DFT results

## B4CO4 [I-4], N on O's site
r2SCAN, against HSE06's band edges results
position of the defect's donor level below E_CBM: 5.43 eV
acceptor ionization energy of the dopant: 2.52 eV
deepest defect energy level (above the VBM or below the CBM, whichever is closer): 2.52 eV

## ZrPtGe [F-43m], interstitial H
r2SCAN+rVV10, against HSE06's band edges results
position of the defect's donor level below E_CBM: 0.67 eV
acceptor ionization energy: 0.92 eV
deepest defect energy level (above the VBM or below the CBM, whichever is closer): 0.67 eV

## Li3LuI6 [C2], Te(I)
r2SCAN+rVV10, against HSE06's band edges results
position of the defect's donor level below E_CBM: 3.26 eV
acceptor ionization energy: 1.31 eV
deepest defect energy level (above the VBM or below the CBM, whichever is closer): 1.31 eV